* Fm-3m CaF2(111) on P63/mmc BaAgSb(10-10): r²SCAN+rVV10 work of separation 0.229 J/m², shortest distance across 2.41 Å, interface dipole -0.216 eV
* Zr(10-11)/Ta<sub>2</sub>Si(101) junction: r²SCAN+rVV10 work of separation 4.11 J/m², shortest distance across 2.70 Å, contact potential 0.0213 eV
* WSe<sub>2</sub>(0001)/Ba<sub>3</sub>V<sub>2</sub>O<sub>8</sub>(0001) junction: r²SCAN+rVV10 work of separation 0.329 J/m², shortest distance across 3.57 Å, interface dipole 0.400 eV
* WS<sub>2</sub>(0001)/Ba<sub>2</sub>PCl(0001) junction: r²SCAN+rVV10 work of separation 0.18 J/m², shortest distance across 3.09 Å, interface dipole 0.31 eV
* HoRh(111)/RuAl<sub>2</sub>(001) junction: r²SCAN+rVV10 (remark: this method failed a lab check: work of separation) work of separation 3.61 J/m²
* SrF<sub>2</sub>(111)/GaAs(111)B junction, coincidence cell 2: r²SCAN+rVV10 work of separation 0.420 J/m², shortest distance across 1.93 Å, interface dipole -0.689 eV
* C2/m NbAs2(001) on P42/mnm RuO2(100), fit 4: r²SCAN+rVV10 work of separation 3.23 J/m², shortest distance across 1.84 Å, contact potential -1.80 eV
* Al(111)/Ti<sub>2</sub>O<sub>3</sub>(01-12) junction, coincidence cell 2: r²SCAN+rVV10 work of separation 1.46 J/m², shortest distance across 1.90 Å, contact potential 1.17 eV
* P-3m1 Sm2O2Se(01-11) on P31c Si3N4(10-10): r²SCAN+rVV10 work of separation 1.38 J/m², shortest distance across 1.65 Å, interface dipole -1.22 eV
* Cmcm FeAl6(001) on Pm-3m HoMg(110): r²SCAN+rVV10 work of separation 2.55 J/m², shortest distance across 2.69 Å, contact potential 0.18 eV
* NaErS<sub>2</sub>(0001)/PbI<sub>2</sub>(0001) [4H polytype] junction: r²SCAN+rVV10 work of separation 0.23 J/m², shortest distance across 3.31 Å
* Ru(0001)/Hf<sub>2</sub>Si(211) junction: r²SCAN+rVV10 work of separation 4.80 J/m², shortest distance across 2.33 Å, contact potential 0.884 eV
* P21/c La2SiO5(10-1) on P41212 TeO2(100): r²SCAN+rVV10 work of separation 0.77 J/m², shortest distance across 2.13 Å, interface dipole 0.09 eV
* ThP(100)/Tc(0001) junction: r²SCAN+rVV10 work of separation 2.93 J/m², shortest distance across 2.45 Å, contact potential -1.86 eV
* Cu(001)/Al-ended Ti<sub>2</sub>AlN(0001) (211 MAX structure) stack: r²SCAN+rVV10 work of separation 3.53 J/m², work of adhesion (at most twice the metal's surface energy) 3.53 J/m², contact angle 41.5 degrees, spacing 1.95 Å
* Rb<sub>2</sub>HgO<sub>2</sub>(101)/YVO<sub>4</sub>(100) junction: r²SCAN+rVV10 work of separation 0.52 J/m², shortest distance across 2.14 Å, interface dipole -2.36 eV
* Au(001)/Ga<sub>2</sub>O<sub>3</sub>(010) (β-gallia structure) stack: r²SCAN+rVV10 (remark: this method failed a lab check: a work of adhesion's change between two substrates) work of separation 1.27 J/m², work of adhesion (at most twice the metal's surface energy) 1.27 J/m², contact angle 95 degrees
* AlInP<sub>2</sub>(100) [zincblende (110)]/ScAl<sub>3</sub>N<sub>4</sub>(010) [wurtzite (11-20)] junction: r²SCAN+rVV10 work of separation 1.41 J/m², shortest distance across 1.78 Å, interface dipole 1.77 eV
* Rh(001)/Pb-ended PbTiO<sub>3</sub>(100) (tetragonal perovskite structure) stack: r²SCAN+rVV10 (remark: this method failed a lab check: a work of adhesion's change between two substrates) work of separation 1.36 J/m², work of adhesion (at most twice the metal's surface energy) 1.36 J/m², contact angle 124 degrees
* MgF<sub>2</sub>(110)/cubic CdS(110) junction: r²SCAN+rVV10 work of separation 0.320 J/m², shortest distance across 2.34 Å, interface dipole 0.111 eV
* ZnGeAs<sub>2</sub>(100)/ZnSiAs<sub>2</sub>(100) junction, coincidence cell 3: r²SCAN+rVV10 work of separation 2.27 J/m², shortest distance across 2.35 Å
* I41md NbAs(101) on P-6m2 GaSe(0001): r²SCAN+rVV10 (remark: this method failed a lab check: work of separation) work of separation 0.41 J/m²
* Ta<sub>3</sub>S<sub>2</sub>(010)/ZrCoBi(110) junction: r²SCAN+rVV10 (remark: this method failed a lab check: work of separation) work of separation 1.25 J/m²
* Ag<sub>2</sub>MoO<sub>4</sub>(111)/CaF<sub>2</sub>(111) junction, coincidence cell 2: r²SCAN+rVV10 work of separation 0.461 J/m², shortest distance across 2.42 Å, interface dipole 0.441 eV
* Pm-3m SrTiO3(110) on R3c BiFeO3(11-20): r²SCAN+rVV10 work of separation 2.69 J/m², shortest distance across 1.91 Å, interface dipole -0.474 eV
* Cu(111)/Hf-ended SrHfO<sub>3</sub>(010) (orthorhombic perovskite structure) stack: r²SCAN+rVV10 (remark: this method failed a lab check: a work of adhesion's change between two substrates) work of separation 1.19 J/m², work of adhesion (at most twice the metal's surface energy) 1.19 J/m², contact angle 111 degrees
* Sn(100) on TiO2(110) (brookite structure): r²SCAN+rVV10 (remark: this method failed a lab check: a work of adhesion's change between two substrates) work of separation 0.490 J/m², work of adhesion (at most twice the metal's surface energy) 0.489 J/m², contact angle 100 degrees
* InGaSb<sub>2</sub>(100) [zincblende (110)]/PbTe(110) junction, coincidence cell 3: r²SCAN+rVV10 work of separation 0.823 J/m², shortest distance across 2.89 Å, interface dipole 0.271 eV
* RbTmO<sub>2</sub>(0001)/TlErS<sub>2</sub>(0001) junction: r²SCAN+rVV10 work of separation 0.14 J/m², shortest distance across 3.51 Å, interface dipole -0.96 eV
* MoSi<sub>2</sub>(001)/InGaO<sub>3</sub>(10-12) junction: r²SCAN+rVV10 (remark: this method failed a lab check: work of separation) work of separation 2.29 J/m²
* Pd(111)/Mo-ended SrMoO<sub>3</sub>(001) (cubic perovskite structure) stack: r²SCAN+rVV10 work of separation 2.34 J/m², work of adhesion (at most twice the metal's surface energy) 2.34 J/m², contact angle 76 degrees, spacing 2.05 Å
* BeTe(110)/Ge(110) junction: r²SCAN+rVV10 work of separation 1.60 J/m², shortest distance across 2.24 Å, interface dipole -0.406 eV